Calculated properties

Al8Mo11ReN24 (space group No. 38) / PBEsol / volume of the conventional unit cell 842.2 Å³ / number of atoms in the cell 88
SrCa2(PO4)2 (space group No. 148) / HSE06 / cell volume (hexagonal axes, Z = 3) 466.4 Å³
Hf2Zr2C (space group C2/m) / HSE06 / unit cell volume (Z = 2) 192.5 Å³ / volume per atom 19.25 Å³
HfIrNiSi3 (space group R3m) / PET-OMat-S (machine-learned potential) / cell volume (hexagonal axes) 285.7 Å³ / number of atoms in the cell 18